Simulation summary

orthorhombic HgS (Pnma, orthorhombic), temperature: 900, bands: hse06, carriers: electrons, doping: 19; AMSET without the carriers' screening of phonons (r2SCAN's bands fitted to HSE06's, with spin-orbit coupling); n-type carrier mobility at 900 K computed with AMSET: 9 cm²/(V s); electron drift mobility along the second-best axis at T = 900 K from AMSET: 11 cm²/(V s); fraction of electron scattering due to polar phonons in the pure crystal at 900 K: 94 %; 1/τ_POP (electrons, pure crystal, 900 K): 446.2 per ps; electron mobility at n = 10¹⁹ cm⁻³ and 900 K (AMSET): 9 cm²/(V s); electrical conductivity at an electron concentration of 10¹⁹ cm⁻³ and 900 K (AMSET): 14 S/cm